Simulation summary

| Formula | Symmetry | Case | Theory | Result |
|---|---|---|---|---|
| tetragonal MoZr₃ | P4/mmm | - | r2SCAN | imaginary part of the interband dielectric function at 3 eV 17; imaginary part of the interband dielectric function at 5 eV 9.7 |
| orthorhombic Ni₂Sr₃O₅ | Immm | - | r2SCAN+U | calculated Eg^dir 0.90 eV; bandgap calculated with spin–orbit coupling (SOC) 0.87 eV |
| Sc2Rh4Pt2B | I4/mmm | (101) surface, 13.8 Å film | r2SCAN | work function 4.83 eV |
| orthorhombic VTiHf₂O₈ | Pmm2 | +1.6% [010] uniaxial strain | r2SCAN | maximum first-shell V–neighbour separation r_max 2.002 angstrom; avg. transverse strain εT -0.444 % |
| La2Au4Zn3Ge | P-4m2 | - | r2SCAN | electronic DOS at the Fermi energy 0.56 per eV per atom |
| rhombohedral ZnCu₈Mg₃ | R3m | - | r2SCAN | electronic DOS at the Fermi energy 0.38 per eV per atom |
| YBe13 | Fm-3c | - | r2SCAN | imaginary part of the interband dielectric function at 3 eV 14; imaginary part of the interband dielectric function at 5 eV 11 |
| tetragonal MnSr₂SbO₆ | I4/m | - | r2SCAN+U | 298 K rms displacement ⟨u_c²⟩^(1/2) of oxygen atoms 0.096 angstrom; root-mean-square displacement of oxygen perpendicular to the c axis at 298 K 0.085 angstrom |